1. MnScO3 (space group P21/c, no. 14): r2SCAN+U logarithmic volume derivative of the magnetic moment 0.14, bulk modulus B 120 GPa
2. Ba5AgSi2 (space group I4/mcm, no. 140): r2SCAN meta-GGA logarithmic volume derivative of the magnetic moment 0.52, bulk modulus B 21.7 GPa